First-principles data

CdZn<sub>2</sub>S<sub>3</sub> in P6<sub>3</sub>mc, no. 186 / GGA-PBE / conventional cell volume 266.1 Å³ / number of formula units Z 2 / volume per atom 22.18 Å³
hexagonal YAlO3 in P63/mmc / GGA-PBEsol / conventional cell volume 116.7 Å³ / number of formula units Z 2 / volume per atom 11.67 Å³
Al<sub>3</sub>SbAs<sub>2</sub> in P3m1, no. 156 / GGA-PBE / unit cell volume 154.1 Å³ / number of atoms in the cell 6
cotunnite-type SrH2 in Pnma / SevenNet-l3i5 (machine-learned potential) / unit cell volume 179.4 Å³ / number of atoms in the cell 12
LaMn<sub>2</sub>Be<sub>2</sub> in I4/mmm, no. 139 / r²SCAN / cell volume V 172.5 Å³ / number of formula units Z 2
MoTeO<sub>6</sub> in P2<sub>1</sub>, no. 4 / r²SCAN+U / unit cell volume (Z = 2) 193.3 Å³
rhombohedral perovskite PrAlO<sub>3</sub> / r²SCAN / conventional cell volume (hexagonal axes) 321.6 Å³ / number of formula units Z 6
Ag<sub>2</sub>Ta<sub>2</sub>O<sub>7</sub> in Fd-3m, no. 227 / r²SCAN / unit cell volume 1124 Å³ / number of atoms in the cell 88 / volume per atom 12.77 Å³
Ba<sub>3</sub>CrSn<sub>2</sub>O<sub>9</sub> in C2/m, no. 12 / r²SCAN+U / cell volume V 402.3 Å³ / number of formula units Z 2
CsLaHfO<sub>4</sub> in Pnma, no. 62 / HSEsol / unit-cell volume (Z = 4) 450.2 Å³
YPt<sub>3</sub>P in P4mm, no. 99 / r²SCAN+SOC / unit cell volume (Z = 1) 86.45 Å³
Cu / DFT-LDA / cell volume V (4 atoms) 43.32 Å³
Hf<sub>2</sub>CN<sub>4</sub> in P-3m1, no. 164 / optB88-vdW / cell volume V (7 atoms) 87.12 Å³
MoPd<sub>4</sub> in R-3m, no. 166 / r²SCAN / volume of the unit cell (hexagonal axes, 15 atoms) 224.6 Å³
BaZnBO3F in P-6 / DFT-LDA / volume of the unit cell (7 atoms) 89.99 Å³ / volume per atom 12.86 Å³
L12 Ni<sub>3</sub>Pt / r²SCAN / unit cell volume (4 atoms) 47.56 Å³ / volume per atom 11.89 Å³
CuZn<sub>6</sub>Ga<sub>2</sub> in Immm, no. 71 / r²SCAN / unit-cell volume (18 atoms) 298.3 Å³
La<sub>3</sub>Ag<sub>3</sub>Si<sub>2</sub>Ge in P-62m, no. 189 / HSE / conventional cell volume (Z = 1) 208.8 Å³
YAl<sub>3</sub>N<sub>4</sub> in R3m, no. 160 / GGA-PBEsol / unit-cell volume (hexagonal axes) 291.1 Å³ / number of formula units Z 3
PbAgBi in P63mc / HISS / cell volume 167.9 Å³ / number of atoms in the cell 6
2H-LiTaS<sub>2</sub> in P6<sub>3</sub>/mmc, no. 194 / PET-OMAD-S (machine-learned potential) / unit cell volume (8 atoms) 122.2 Å³ / volume per atom 15.28 Å³
SrCo<sub>3</sub>Ga<sub>2</sub> in P6/mmm, no. 191 / r²SCAN / cell volume 97.26 Å³ / number of atoms in the cell 6
SiSn in F-43m, no. 216 / MACE-MPA-0 (machine-learned potential) / cell volume V 218.3 Å³ / number of formula units Z 4
PbHfBr<sub>6</sub> in R-3, no. 148 / r²SCAN+rVV10 / unit cell volume (hexagonal axes) 766.1 Å³ / number of atoms in the cell 24
Mg<sub>16</sub>TiAl<sub>12</sub> in I-43m, no. 217 / r²SCAN / cell volume V 1120 Å³ / number of atoms in the cell 58
Hf<sub>3</sub>Co<sub>2</sub>Ni<sub>3</sub> in P-62m, no. 189 / r²SCAN / conventional cell volume (8 atoms) 114.7 Å³
Ba<sub>2</sub>Bi in I4/mmm, no. 139 / GGA-PBE / unit cell volume 550.7 Å³ / number of formula units Z 4
KCl2F in P4/mmm / HSE / volume of the conventional unit cell 101.6 Å³ / number of atoms in the cell 4
K<sub>2</sub>ErYTe<sub>4</sub> in P2/m, no. 10 / r²SCAN+rVV10 / unit cell volume 276.9 Å³ / number of formula units Z 1
Mn<sub>2</sub>RhIr in P4/mmm, no. 123 / GGA-PBE / unit cell volume 53.40 Å³ / number of formula units Z 1
rhombohedral Bi / DFT-LDA / cell volume V (hexagonal axes) 203.4 Å³ / number of atoms in the cell 6 / volume per atom 33.90 Å³
TiCuAl<sub>2</sub> in P4/mmm, no. 123 / DFT-LDA / unit cell volume 55.20 Å³ / number of formula units Z 1